DFT results

Calculations on LuRhIr2B2 (Cmmm) with r2SCAN+rVV10 yield a volume of the unit cell (12 atoms) of 155.5 Å³ and a volume per atom of 12.96 Å³. Calculations on Zn4Se3Te (No. 156) with DFT (LDA) yield a volume of the unit cell of 185.4 Å³ and a number of formula units Z of 1. With MACE-MPA-0 (machine-learned potential), we obtain for KRuHf2O6 (No. 12) a unit cell volume (20 atoms) of 299.8 Å³. Calculations on LaSi3 (No. 221) with hybrid DFT (HSE06) yield a cell volume V (Z = 1) of 78.67 Å³ and a volume per atom of 19.67 Å³. Calculations on Ni2CoAl3 (No. 65) with DFT (r2SCAN) yield a unit cell volume (Z = 2) of 138.8 Å³ and a volume per atom of 11.57 Å³. With DFT (LDA), we obtain for tetragonal yttrium fluorosulfide a unit cell volume of 91.18 Å³, a number of atoms in the cell of 6 and a volume per atom of 15.20 Å³. Calculations on Li2Ag5 (No. 12) with DFT (PBE) yield a unit cell volume of 239.8 Å³ and a number of atoms in the cell of 14. Calculations on AlCrCl6 (R3) with r2SCAN+U yield a cell volume V (hexagonal axes, 24 atoms) of 564.7 Å³. Calculations on KNaIn2Te4 (No. 82) with r2SCAN+rVV10 yield a unit cell volume of 598.6 Å³ and a number of formula units Z of 2. Calculations on Zr2VFe3 (R-3m) with DFT (PBEsol) yield a conventional cell volume (hexagonal axes) of 252.1 Å³, a number of atoms in the cell of 18 and a volume per atom of 14.00 Å³. With AM05, we obtain for CoGeSi (No. 11) a volume of the conventional unit cell (Z = 2) of 79.91 Å³. With DFT (r2SCAN), we obtain for Zr3Ir2CuGa2Al (No. 38) a unit cell volume of 304.7 Å³ and a number of atoms in the cell of 18. With BLYP, we obtain for ordered PbGeSe0.5S0.5Te (No. 6) (remark: doubtful: the cells may differ in a second way, such as a distortion that only some of them made, so their differences needn't come from the stated change) a cell volume V of 282.7 Å³ and a number of atoms in the cell of 8. With PET-MAD-S 1.6+D3(BJ) (machine-learned potential), we obtain for BiSb3Se3Te3 (Pm) a volume of the conventional unit cell of 305.4 Å³, a number of formula units Z of 1 and a volume per atom of 30.54 Å³. Calculations on GdCo9Si4 (No. 140) with PBE+U yield a unit-cell volume of 680.4 Å³ and a number of atoms in the cell of 56. With DFT (r2SCAN), we obtain for Y2PtO2 (P-3m1) a cell volume of 85.05 Å³ and a number of formula units Z of 1. Calculations on Si3GeO8 (C2) with DFT (PBEsol) yield a unit-cell volume of 354.7 Å³ and a number of atoms in the cell of 24. With r2SCAN+rVV10, we obtain for Cs2HfSe3 (No. 12) a unit cell volume of 962.9 Å³ and a number of formula units Z of 4. Calculations on Pt5P2 (C2/c) with DFT (r2SCAN) yield a unit-cell volume (Z = 4) of 432.8 Å³. With DFT (PBEsol), we obtain for ordered BiTa0.5Nb0.5O4 (No. 6) a unit cell volume of 167.0 Å³ and a number of atoms in the cell of 12. Calculations on germanium disulfide (GeS2) (No. 137) with rVV10 yield a unit-cell volume (Z = 2) of 136.4 Å³. With r2SCAN+U, we obtain for CaBiFeO4 (No. 62) a unit cell volume of 424.2 Å³, a number of formula units Z of 4 and a volume per atom of 15.15 Å³. Calculations on WCr2O8 (No. 164) with r2SCAN+rVV10 yield a conventional cell volume of 147.8 Å³ and a number of formula units Z of 1. Calculations on ordered ZnSn0.5Si0.5O3 (No. 146) with SevenNet-0+D3(BJ) (machine-learned potential) yield a volume of the conventional unit cell (hexagonal axes, 30 atoms) of 311.2 Å³. With GAM, we obtain for vanadium (V) (No. 223) a cell volume of 110.2 Å³ and a number of atoms in the cell of 8. Calculations on Na7Co2O8 (No. 6) with DFT (r2SCAN) yield a unit cell volume (Z = 1) of 227.8 Å³ and a volume per atom of 13.40 Å³. Calculations on MgCdZn2Si3As6S (No. 1) with r2SCANh yield a unit cell volume of 312.9 Å³ and a number of atoms in the cell of 14. With DFT (r2SCAN), we obtain for Pd9SnGe2 (No. 123) a unit cell volume of 182.3 Å³ and a number of atoms in the cell of 12. Calculations on PbMg2SSe2 (No. 164) with DFT (PBE) yield a cell volume of 136.7 Å³, a number of formula units Z of 1 and a volume per atom of 22.79 Å³. Calculations on LaCo3Cu2 (No. 191) with DFT (r2SCAN) yield a unit cell volume of 89.68 Å³ and a number of formula units Z of 1. With PET-OMAD-S+D3(BJ) (machine-learned potential), we obtain for W4S5Se3 (No. 156) a cell volume of 208.6 Å³, a number of formula units Z of 1 and a volume per atom of 17.38 Å³. Calculations on FeCo4Pt6Cu (Pmm2) with DFT (PBEsol) yield a cell volume of 157.2 Å³ and a number of formula units Z of 1.